Computed values

1. YbCN3H3 (No. 176): DFT (r2SCAN) interband imaginary permittivity ε″ at 0.5 eV 1.5, interband imaginary permittivity ε″ at 0.75 eV 1.2, interband imaginary permittivity ε″ at 1 eV 1.3, interband imaginary permittivity ε″ at 1.25 eV 1.3, interband imaginary permittivity ε″ at 1.5 eV 2.6, interband imaginary permittivity ε″ at 2 eV 3.4
2. antiperovskite Pr3InN (Pm-3m): r2SCAN+rVV10 interband imaginary permittivity ε″ at 0.5 eV 0.05, interband imaginary permittivity ε″ at 0.75 eV 1.6, interband imaginary permittivity ε″ at 1 eV 12, interband imaginary permittivity ε″ at 1.25 eV 19, interband imaginary permittivity ε″ at 1.5 eV 20, interband imaginary permittivity ε″ at 2 eV 31
3. Ag5In (No. 38): DFT (r2SCAN) interband imaginary permittivity ε″ at 3 eV 3.3, interband imaginary permittivity ε″ at 5 eV 3.6
4. Mg4IrGe (No. 15): DFT (r2SCAN) interband imaginary permittivity ε″ at 0.5 eV 42, interband imaginary permittivity ε″ at 0.75 eV 27, interband imaginary permittivity ε″ at 1 eV 24, interband imaginary permittivity ε″ at 1.25 eV 26, interband imaginary permittivity ε″ at 1.5 eV 25, interband imaginary permittivity ε″ at 2 eV 21
5. Au5ZnSn (No. 123): DFT (r2SCAN) interband imaginary permittivity ε″ at 0.5 eV 82, interband imaginary permittivity ε″ at 0.75 eV 50, interband imaginary permittivity ε″ at 1 eV 44, interband imaginary permittivity ε″ at 1.25 eV 36, interband imaginary permittivity ε″ at 1.5 eV 25, interband imaginary permittivity ε″ at 2 eV 13
6. Ta3IrAl2C (No. 227): DFT (r2SCAN) interband imaginary permittivity ε″ at 0.5 eV 65, interband imaginary permittivity ε″ at 0.75 eV 69, interband imaginary permittivity ε″ at 1 eV 36, interband imaginary permittivity ε″ at 1.25 eV 27, interband imaginary permittivity ε″ at 1.5 eV 26, interband imaginary permittivity ε″ at 2 eV 20
7. BaLa3Ru (No. 12): DFT (r2SCAN) interband imaginary permittivity ε″ at 0.5 eV 63, interband imaginary permittivity ε″ at 0.75 eV 44, interband imaginary permittivity ε″ at 1 eV 33, interband imaginary permittivity ε″ at 1.25 eV 23, interband imaginary permittivity ε″ at 1.5 eV 20, interband imaginary permittivity ε″ at 2 eV 17
8. Cu4Ag2Au5 (No. 12): DFT (r2SCAN) interband imaginary permittivity ε″ at 3 eV 6.7, interband imaginary permittivity ε″ at 5 eV 4.5
9. Y4TiCo5 (No. 123): DFT (r2SCAN) interband imaginary permittivity ε″ at 3 eV 15, interband imaginary permittivity ε″ at 5 eV 7.9
10. YZnGa (No. 187): DFT (r2SCAN) interband imaginary permittivity ε″ at 3 eV 11, interband imaginary permittivity ε″ at 5 eV 10
11. Pd6AuAs (No. 12): DFT (r2SCAN) interband imaginary permittivity ε″ at 3 eV 11, interband imaginary permittivity ε″ at 5 eV 6.1
12. Ba3Au2Al9 (Immm): DFT (r2SCAN) interband imaginary permittivity ε″ at 0.5 eV 53, interband imaginary permittivity ε″ at 0.75 eV 46, interband imaginary permittivity ε″ at 1 eV 30, interband imaginary permittivity ε″ at 1.25 eV 27, interband imaginary permittivity ε″ at 1.5 eV 25, interband imaginary permittivity ε″ at 2 eV 25
13. La4SBr5 (No. 12): r2SCAN+rVV10 interband imaginary permittivity ε″ at 3 eV 2.8, interband imaginary permittivity ε″ at 5 eV 1.2
14. Bi2Se (No. 164): r2SCAN+rVV10 interband imaginary permittivity ε″ at 3 eV 18, interband imaginary permittivity ε″ at 5 eV 3.7
15. DyRuGa3 (No. 221): DFT (r2SCAN) interband imaginary permittivity ε″ at 3 eV 15, interband imaginary permittivity ε″ at 5 eV 10
16. AgRhTe4 (P2/m): r2SCAN+rVV10 interband imaginary permittivity ε″ at 3 eV 16, interband imaginary permittivity ε″ at 5 eV 5.5
17. Ca4PdIn3 (No. 123): DFT (r2SCAN) interband imaginary permittivity ε″ at 0.5 eV 18, interband imaginary permittivity ε″ at 0.75 eV 20, interband imaginary permittivity ε″ at 1 eV 16, interband imaginary permittivity ε″ at 1.25 eV 16, interband imaginary permittivity ε″ at 1.5 eV 17, interband imaginary permittivity ε″ at 2 eV 8.9
18. Ni2PtAl3 (No. 123): DFT (r2SCAN) interband imaginary permittivity ε″ at 0.5 eV 39, interband imaginary permittivity ε″ at 0.75 eV 23, interband imaginary permittivity ε″ at 1 eV 8.3, interband imaginary permittivity ε″ at 1.25 eV 5.4, interband imaginary permittivity ε″ at 1.5 eV 5.3, interband imaginary permittivity ε″ at 2 eV 7.3
19. SrCo2In9 (No. 191): DFT (r2SCAN) interband imaginary permittivity ε″ at 0.5 eV 12, interband imaginary permittivity ε″ at 0.75 eV 25, interband imaginary permittivity ε″ at 1 eV 54, interband imaginary permittivity ε″ at 1.25 eV 52, interband imaginary permittivity ε″ at 1.5 eV 42, interband imaginary permittivity ε″ at 2 eV 28
20. TiFe4Pt (F-43m): DFT (r2SCAN) interband imaginary permittivity ε″ at 0.5 eV 69, interband imaginary permittivity ε″ at 0.75 eV 60, interband imaginary permittivity ε″ at 1 eV 64, interband imaginary permittivity ε″ at 1.25 eV 39, interband imaginary permittivity ε″ at 1.5 eV 38, interband imaginary permittivity ε″ at 2 eV 29
21. Ir3Te2Se4 (No. 12): DFT (r2SCAN) interband imaginary permittivity ε″ at 3 eV 19, interband imaginary permittivity ε″ at 5 eV 8.9
22. Y6Sb3As2Te (No. 12): r2SCAN+rVV10 interband imaginary permittivity ε″ at 0.5 eV 1.0, interband imaginary permittivity ε″ at 0.75 eV 0.38, interband imaginary permittivity ε″ at 1 eV 0.87, interband imaginary permittivity ε″ at 1.25 eV 4.9, interband imaginary permittivity ε″ at 1.5 eV 7.6, interband imaginary permittivity ε″ at 2 eV 10
23. BaYTl2 (No. 123): DFT (r2SCAN) interband imaginary permittivity ε″ at 0.5 eV 26, interband imaginary permittivity ε″ at 0.75 eV 20, interband imaginary permittivity ε″ at 1 eV 20, interband imaginary permittivity ε″ at 1.25 eV 24, interband imaginary permittivity ε″ at 1.5 eV 22, interband imaginary permittivity ε″ at 2 eV 20
24. Sc6As2PSe3 (No. 12): DFT (r2SCAN) interband imaginary permittivity ε″ at 0.5 eV 13, interband imaginary permittivity ε″ at 0.75 eV 4.4, interband imaginary permittivity ε″ at 1 eV 8.1, interband imaginary permittivity ε″ at 1.25 eV 3.7, interband imaginary permittivity ε″ at 1.5 eV 3.2, interband imaginary permittivity ε″ at 2 eV 5.1
25. Ta3Nb2W (Imma): DFT (r2SCAN) interband imaginary permittivity ε″ at 3 eV 18, interband imaginary permittivity ε″ at 5 eV 22
26. La2ScAg3Sn4 (No. 115): DFT (r2SCAN) interband imaginary permittivity ε″ at 3 eV 14, interband imaginary permittivity ε″ at 5 eV 7.3
27. InGa8Al2 (No. 12): DFT (r2SCAN) interband imaginary permittivity ε″ at 0.5 eV 168, interband imaginary permittivity ε″ at 0.75 eV 102, interband imaginary permittivity ε″ at 1 eV 76, interband imaginary permittivity ε″ at 1.25 eV 64, interband imaginary permittivity ε″ at 1.5 eV 51, interband imaginary permittivity ε″ at 2 eV 35
28. Sc2MgFe (No. 123): DFT (r2SCAN) interband imaginary permittivity ε″ at 0.5 eV 49, interband imaginary permittivity ε″ at 0.75 eV 39, interband imaginary permittivity ε″ at 1 eV 25, interband imaginary permittivity ε″ at 1.25 eV 21, interband imaginary permittivity ε″ at 1.5 eV 17, interband imaginary permittivity ε″ at 2 eV 18
29. HfZr6Rh2 (No. 12): DFT (r2SCAN) interband imaginary permittivity ε″ at 3 eV 14, interband imaginary permittivity ε″ at 5 eV 11
30. WRh2Ir (No. 40): DFT (r2SCAN) interband imaginary permittivity ε″ at 3 eV 43, interband imaginary permittivity ε″ at 5 eV 11
31. La2Pd4SnSb3 (No. 115): DFT (r2SCAN) interband imaginary permittivity ε″ at 3 eV 11, interband imaginary permittivity ε″ at 5 eV 7.8
32. La5Ag4Au (P4/mmm): DFT (r2SCAN) interband imaginary permittivity ε″ at 0.5 eV 31, interband imaginary permittivity ε″ at 0.75 eV 27, interband imaginary permittivity ε″ at 1 eV 22, interband imaginary permittivity ε″ at 1.25 eV 18, interband imaginary permittivity ε″ at 1.5 eV 15, interband imaginary permittivity ε″ at 2 eV 13